{"compound": "lanthanum impurity on the Si site at an abrupt Si(111)/SiO2 interface", "system": "areal density 0.49 × 10¹⁴ cm⁻²", "method": "DFT (r2SCAN)", "remark": "includes band bending; an idealized interface; this method failed its lab check", "upward shift of the SiO2 band edges relative to silicon caused by the dopant [eV]": 0.25}